Computed values

We ran r2SCAN+SOC on C1 Ge1 Hf1 Zr1 in P6̄m2 and found that its density of electronic states g(E) within roughly 0.2 eV on either side of the Fermi level is 0.348 states/eV per atom.

We ran r2SCAN+D3(BJ) on Se2 Ta1 in Fmm2 (+2% equibiaxial strain in (010)) and found that its density of electronic states g(E) within roughly 0.2 eV on either side of the Fermi level is 0.809 states/eV per atom, its ⟨v_F⟩ is 2.596 10⁵ m/s, its strain-induced change in total energy is 12.00 meV per atom and its mean in-plane stress σ_∥ (positive = tensile) is 4.137 GPa.

We ran GGA-PBEsol on Cu1 Ga1 Ni2 in P4/mmm (under +2.25% shear between [110] and [001]) and found that its density of electronic states g(E) within roughly 0.2 eV on either side of the Fermi level is 0.320 states/eV per atom, its strain-induced change in total energy is 2.270 meV per atom and its τ_shear is 2.861 GPa.

When Ag3 Ni3 O4 in R3̄m is calculated with HSE (remark: doubtful: the cell isn't fully relaxed), the density of electronic states g(E) within roughly 0.2 eV on either side of the Fermi level is 0.225 states/eV per atom, the degree of spin polarisation around E_F is -100 % and the largest on-site spin moment is 1.324 μB.

When Ir1 Ti1 in Cmmm (+1.5% equibiaxial strain in (001)) is calculated with MS2, the density of electronic states g(E) within roughly 0.2 eV on either side of the Fermi level is 0.654 states/eV per atom and the ⟨v_F⟩ is 3.524 10⁵ m/s.

When Co3 Ir1 Zr2 in R3̄m is calculated with vdW-DF-C09, the density of electronic states g(E) within roughly 0.2 eV on either side of the Fermi level is 1.198 states/eV per atom.

We ran r²SCAN on ZrTaIr2 in Pm and found that its density of electronic states g(E) within roughly 0.2 eV on either side of the Fermi level is 0.542 states/eV per atom, its ⟨v_F⟩ is 4.199 10⁵ m/s, its unscreened plasma energy averaged over polarisation directions is 4.386 eV and its (ρλ)_avg over directions is 13.15 10⁻¹⁶ Ω m².

When the (112̄0) surface plane of Al1 C2 Mn4 Sn1 in P6̄m2 (4.4 Å thin film) is calculated with HISS (remark: not the ground state), the density of electronic states g(E) within roughly 0.2 eV on either side of the Fermi level is 0.157 states/eV per atom, the degree of spin polarisation around E_F is 59.32 % and the largest on-site spin moment is 3.319 μB.

We ran r²SCAN on Co3 Cu1 Pt2 in C2/m (-2.25% equibiaxial strain in (001)) and found that its density of electronic states g(E) within roughly 0.2 eV on either side of the Fermi level is 0.643 states/eV per atom, its degree of spin polarisation around E_F is -56.42 %, its largest on-site spin moment is 2.006 μB, its strain-induced change in total energy is 13.92 meV per atom and its mean in-plane stress σ_∥ (positive = tensile) is -7.907 GPa.

When Ba3InO in Pm-3m is calculated with BEEF-vdW, the density of electronic states g(E) within roughly 0.2 eV on either side of the Fermi level is 0.977 states/eV per atom, the Hill shear modulus is 15.56 GPa, the Hill-averaged Young's modulus is 40.05 GPa, the second-order elastic constant C11 is 46.79 GPa, the second-order elastic constant C12 is 23.67 GPa and the second-order elastic constant C44 is 18.98 GPa.

When Ga1 Hf2 O1 in R3m is calculated with vdW-DF3-opt1, the density of electronic states g(E) within roughly 0.2 eV on either side of the Fermi level is 0.864 states/eV per atom and the ⟨v_F⟩ is 2.285 10⁵ m/s.

We ran LDA on ordered Ta₀.₂Nb₀.₈As in R3̄m (at p = 6 GPa) and found that its density of electronic states g(E) within roughly 0.2 eV on either side of the Fermi level is 0.845 states/eV per atom.

When Ti2NbIn in P4/mmm is calculated with LDA, the density of electronic states g(E) within roughly 0.2 eV on either side of the Fermi level is 1.039 states/eV per atom and the ⟨v_F⟩ is 3.123 10⁵ m/s.

We ran HSE on the (100) surface of W4Mn in I4/m (6.9 Å film) and found that its density of electronic states g(E) within roughly 0.2 eV on either side of the Fermi level is 0.568 states/eV per atom, its degree of spin polarisation around E_F is -2.73 % and its largest on-site spin moment is 4.108 μB.

When Cu2 Ir1 Ti1 in P4/mmm is calculated with HSE, the density of electronic states g(E) within roughly 0.2 eV on either side of the Fermi level is 0.554 states/eV per atom and the ⟨v_F⟩ is 3.737 10⁵ m/s.

When Au7 Cu1 in Fm3̄m is calculated with GGA-PBEsol, the density of electronic states g(E) within roughly 0.2 eV on either side of the Fermi level is 0.308 states/eV per atom.

We ran GGA-PBEsol on Ba2 O3 Pd1 in Immm and found that its density of electronic states g(E) within roughly 0.2 eV on either side of the Fermi level is 0.156 states/eV per atom.

When Al1 Zn7 in I4/mmm is calculated with GGA-PBEsol, the density of electronic states g(E) within roughly 0.2 eV on either side of the Fermi level is 0.296 states/eV per atom.

When Hf2 Se6 Ta1 in C2/m is calculated with r2SCAN+D3(BJ), the density of electronic states g(E) within roughly 0.2 eV on either side of the Fermi level is 0.309 states/eV per atom.

When Ni5Au2Sn in I4/mmm is calculated with vdW-DF-cx, the density of electronic states g(E) within roughly 0.2 eV on either side of the Fermi level is 0.962 states/eV per atom.

We ran MS1 on Ge1 Mg1 Ta1 in P4/nmm and found that its density of electronic states g(E) within roughly 0.2 eV on either side of the Fermi level is 0.379 states/eV per atom.

We ran AM05 on PdNi3Au3In3 in P3m1 and found that its density of electronic states g(E) within roughly 0.2 eV on either side of the Fermi level is 0.540 states/eV per atom.

When Al1 Ir8 in I4/mmm is calculated with LDA, the density of electronic states g(E) within roughly 0.2 eV on either side of the Fermi level is 1.050 states/eV per atom.

We ran GGA-PBEsol on B19 MoPt (under +1.2% shear between [010] and [001]) and found that its density of electronic states g(E) within roughly 0.2 eV on either side of the Fermi level is 0.736 states/eV per atom, its ⟨v_F⟩ is 3.721 10⁵ m/s, its strain-induced change in total energy is 0.950 meV per atom and its τ_shear is 1.694 GPa.

When Sb3 Se2 in R3̄m (-3.6% equibiaxial strain in (0001)) is calculated with WC, the density of electronic states g(E) within roughly 0.2 eV on either side of the Fermi level is 0.577 states/eV per atom.

We ran optB86b-vdW on Sc3Co2Ag3 in P-62m and found that its density of electronic states g(E) within roughly 0.2 eV on either side of the Fermi level is 0.636 states/eV per atom.

We ran GGA-PBEsol on Co2 Mg1 Ta1 in Fm3̄m and found that its density of electronic states g(E) within roughly 0.2 eV on either side of the Fermi level is 0.596 states/eV per atom, its ⟨v_F⟩ is 3.189 10⁵ m/s, its degree of spin polarisation around E_F is 44.81 %, its Hill shear modulus is 84.69 GPa, its Hill-averaged Young's modulus is 219.8 GPa and its second-order elastic constant C11 is 268.6 GPa.

In the lab, unstrained MnCo2Si (Heusler, Fm-3m) shows an ordered moment of 3.57 μB (for Mn). When Heusler MnCo2Si in Fm-3m (-2.4% biaxial strain in the (001) plane) is calculated with PBEsol+SOC, the density of electronic states g(E) within roughly 0.2 eV on either side of the Fermi level is 0.362 states/eV per atom, the largest on-site spin moment is 2.909 μB and the maximum magnitude of the site-projected orbital moment is 0.026 μB.

When Co4 Rh1 Ta1 in F4̄3m is calculated with HSE, the density of electronic states g(E) within roughly 0.2 eV on either side of the Fermi level is 0.505 states/eV per atom, the degree of spin polarisation around E_F is -46.00 % and the largest on-site spin moment is 2.094 μB.

We ran HISS on Hf1 In4 Ti1 Zr4 in P4/m and found that its density of electronic states g(E) within roughly 0.2 eV on either side of the Fermi level is 0.442 states/eV per atom, its degree of spin polarisation around E_F is -4.93 % and its largest on-site spin moment is 1.762 μB.

We ran AM05 on Nb2 Pt1 in I4/mcm and found that its density of electronic states g(E) within roughly 0.2 eV on either side of the Fermi level is 0.917 states/eV per atom.

When Gd2BiO2 in I4/mmm is calculated with MVS, the density of electronic states g(E) within roughly 0.2 eV on either side of the Fermi level is 0.127 states/eV per atom, the degree of spin polarisation around E_F is -3.99 % and the largest on-site spin moment is 6.757 μB.